GaAlSb2O8 (#3) (+1% biaxial (001) strain at constant perpendicular cell length) was studied in r2SCAN meta-GGA, where its lowest zone-center optical phonon frequency (negative if imaginary) equals 173.7 cm-1, its ε∞ (isotropic average) equals 4.005 and its static refractive index n(0) averaged over directions equals 2.001. pyroxene-type GaBiO3 (-2.4% uniaxial deformation along [001]) was studied in r2SCAN+D4, where its calculated direct band gap equals 2.523 eV.